Computed values

r²SCAN+rVV10 with HSE06 band edges gives Br substituting for Te in potassium tritelluride (Pnma, orthorhombic) (Wyckoff 4c, x = 0.24, y = 0.25, z = 0.79, in the chemical potential limit that most favors the defect) a formation energy at the VBM for charge state +1 of 0.44 eV and a formation energy at the VBM for charge state -1 of 1.76 eV. HSE predicts that Na substituting for K in HfK2H6 (P-62m, hexagonal) has a trap level Et − Ev (2+/0) of 1.23 eV and a trap depth Ec − Et (2+/0) of 3.66 eV. r²SCAN gives AuNb4C2Sb (P-6m2, hexagonal) a mean Nb Bader volume of 13.1 Å³, a mean Au Bader volume of 23.9 Å³, a mean C Bader volume of 11.7 Å³ and a mean Sb Bader volume of 23.8 Å³. r²SCAN predicts that Al5Cu2Y (Immm, orthorhombic) has a product of resistivity and electron mean free path along the least favourable axis of 20.4 ×10⁻¹⁶ Ω m².